Crystal & Space group & Functional & Remark & Result \\
\hline
orthorhombic YPdAu2 & Pmmn & r²SCAN & - & permittivity at 633 nm (ε1) 0.05; permittivity at 633 nm (ε2) 14 \\
tetragonal KSbBr2F4 & P42/m & r²SCAN & - & distance to the next valence band 0.00 eV \\
Ba3Pt3Zn2 & Cmcm & r²SCAN & - & mean Bader charge (Ba) 1.24 e; mean Bader charge (Pt) -1.29 e; mean Bader charge (Zn) 0.07 e \\
cubic Ba2LaPtO6 & Fm-3m & r²SCAN & - & mean Bader charge (Ba) 1.59 e; mean Bader charge (La) 2.05 e; mean Bader charge (Pt) 1.84 e; mean Bader charge (O) -1.18 e \\
tetragonal Ta2CoCu & I4/mmm & EAM (force field) & - & lowest optical phonon at the zone centre (negative if imaginary) 93.21 cm⁻¹ \\
orthorhombic ordered PbMgS1.5Se0.5 & Pmm2 & HSE & - & volume 30 Å³/atom \\
hexagonal LaCo3Ni2 & P6/mmm & r²SCAN & - & mean interband ε2 from 800 to 2500 nm 39 \\
monoclinic La2Pt2Au3 & C2/m & r²SCAN & metallic, and in good metals electrons carry most of the heat & bulk over shear modulus 4.14; longitudinal sound speed 3.22 km/s; transverse sound speed 1.38 km/s; mean sound speed 1.56 km/s; Debye temperature 165 K; minimum lattice thermal conductivity 0.42 W/(m K) \\